DFT results

Formula, Space group, Method, K_0 [GPa]
Y5In2Si, Pbam, DFT-r2SCAN, 50
Fe2(SO4)3, R-3, r²SCAN+rVV10, 54
NbMo, P4/nmm, PET-OMAD-S (machine-learned potential), 200
KLi6TaO6, R-3m, DFT-r2SCAN, 103
RuSn4, P3121, DFT-r2SCAN, 83
YCu4As2, P42/mnm, PET-OMAD-S (machine-learned potential), 112
Ba2InGa4Ge3, P-4m2, DFT-r2SCAN, 52
Rb2Pb(SeO4)2, R-3m, DFT-r2SCAN, 42
CaBi2S4, Cmcm, r²SCAN+rVV10, 65
Pd2PtB, Pnma, DFT-r2SCAN, 188
MgAlCrO4, Imma, DFT-r2SCAN, 194
Hf3Ru2Cu, P4/mmm, DFT-PBEsol, 182
Y3Ag8, C2/m, MACE-MPA-0 (machine-learned potential), 66
BaSr4La4, I4/mmm, DFT-PBEsol, 18
GdCuGe24Si32P5H, P1, DFT-r2SCAN, 79
InSnBr3, R3c, DFT-r2SCAN, 6
NiIrAs, P4/nmm, DFT-r2SCAN, 227
Ag2ZnIn, P4/mmm, DFT-r2SCAN, 82
Y2Pt4ZnAl3, P-4m2, DFT-r2SCAN, 140
LuCuO3, Pm-3m, DFT-PBEsol, 207
BaPd4In2Sn, R-3m, DFT-r2SCAN, 69
ordered Ge0.25Si0.75O2, Cmmm, DFT-PBEsol, 278
Ca5C2Se, Cm, DFT-r2SCAN, 28
iron diiodide (FeI2), C2/m, r²SCAN+U+rVV10, 21